Calculated properties

According to HSE06, Cd4OS3 (Pmn21) has a high-frequency dielectric constant of 5.13, a refraction index of 2.26, a double refraction of 0.030, an electronic zero-frequency reflectivity R(0) of 0.150 and an electronic polarisability of 25.1 Å³ per formula unit.
According to r2SCAN, La2ZnO2 (I4/mmm) (remark: doubtful) has a phonon resistivity ρph perpendicular to c at room temperature of 52.33 μΩ cm and an average distance an electron travels between collisions at room temperature of 4.079 nm.
According to r²SCAN+rVV10, Tl2SeCl6 (Fm-3m) has a Tl-site Vzz of 0.00 ×10²¹ V/m², a Se-site Vzz of 0.00 ×10²¹ V/m², a Cl-site Vzz of 19.8 ×10²¹ V/m², an EFG asymmetry parameter η at the Cl site of 0.00, an unsigned quadrupole coupling constant (QCC) of Cl of 39.2 MHz and a frequency of the uppermost Cl NQR line of 19.6 MHz.
At the r2SCAN level, CaPd2Si2(001) (I4/mmm) (top layer a half-occupied layer of Ca, then Si) shows an azimuthally averaged tensile surface stress of -0.2 N/m.
According to r²SCAN+rVV10, KCuPuTe3 (Cmcm) has an electron effective mass mn* (density of states) of 11 m0, an electron effective density of states (Nc) at room temperature of 9.6e+20 per cm³, a ΔE to next CB (same spin) of 0.00 eV, an effective mass of holes of 2.3 m0, a hole density-of-states effective mass of 5.0 m0 and a valence-band effective DOS at room temperature of 2.8e+20 per cm³.
According to r²SCAN with HSE06 band edges, a vacancy on the Mg sublattice in SrMg3TiN4 (I41/a) (16f position, fractional coordinates 0.02, 0.41, 0.56, synthesis conditions most favouring the defect) has a charge-state +3 formation energy (EF at the VB maximum) of 2.16 eV, a charge-state -1 formation energy (EF at the VB maximum) of 5.75 eV and a charge-state -2 formation energy (EF at the VB maximum) of 6.84 eV.
At the r²SCAN+rVV10 with HSE06 band edges level, Rb2CaH4(001) (I4/mmm) deposited on potassium chloride (100) (Fm-3m) shows a valence band offset (film relative to the substrate) of 1.79 eV and a conduction band offset (film relative to the substrate) of -0.377 eV.
At the r2SCAN level, MgMnCr4Se8 (F-43m) (300 K) shows a median mean free path Λ of thermal energy carriers of 110 nm, a median group speed of heat-conducting phonon modes of 2.4 km s⁻¹ and a median phonon lifetime (heat-carrying modes) of 45 ps.
At the r2SCAN level, CaSe(10-10) (P63/mmc) shows a surface energy per unit area of 0.57 J m⁻².
At the r2SCAN level, Gd2W3O12 (Pbcn) shows a bulk modulus B0 of 34 GPa.
At the r2SCAN level, Ta3Rh4In (Pmma) shows a N(EF) with SOC of 0.64 per eV per atom.
According to r2SCAN, Sn3Si3Ge8 (Cm) has a formation enthalpy of 0.06 eV/atom.